When a sheet of Na2ZrCl6 (R-3) (3 layers) is calculated with MS-PBEl, the CBM depth below vacuum is 4.1 eV. We ran HISS on the (010) surface of YWN3 (Pmc21) (11.8 Å film) and found that its CBM depth below vacuum is 3.3 eV. When the (110) facet of orthorhombic SnGeO4 (Cmmm) (terminated by O over Ge, from the bulk band edges) is calculated with r²SCAN, the CBM depth below vacuum is 6.2 eV. We ran r²SCAN on the (010) facet of monoclinic Pb3SnS4 (P21/m) (6.2 Å thick layer) and found that its CBM depth below vacuum is 3.7 eV. When the (012) surface of Sb2S6O21 (P-1) (ending in O (out of SbSO) over SO (out of SO4), 2 O, Sb (out of SbO), half a plane of O, O (out of SbO), SO, S, 3 O (out of SO4), O, 3 O, O, S2O6, SbS (out of SbSO) and SbSO, from the bulk band edges) is calculated with HSE, the CBM depth below vacuum is 3.4 eV. We ran r²SCAN on the (111) facet of cubic zinc thioaluminate (Fd-3m) (terminated by half a plane of Al over S, from the bulk band edges) and found that its CBM depth below vacuum is 4.6 eV. When the (101) facet of orthorhombic potassium monofluorophosphate (Pnma) (terminated by F over F, from the bulk band edges) is calculated with r²SCAN, the CBM depth below vacuum is 0.9 eV. We ran r2SCAN+U on the (001) facet of triclinic BiMnO(AsO4) (P-1) (terminated by half a plane of O over Mn, from the bulk band edges) and found that its CBM depth below vacuum is 3.4 eV. We ran r²SCAN on the (100) facet of orthorhombic potassium metavanadate (Pbcm) (terminated by K over O, from the bulk band edges) and found that its CBM depth below vacuum is 1.9 eV. When the (010) facet of monoclinic aluminium chloride (C2/m) (terminated by half a plane of Cl over Al, from the bulk band edges) is calculated with r2SCAN+rVV10, the CBM depth below vacuum is 3.4 eV.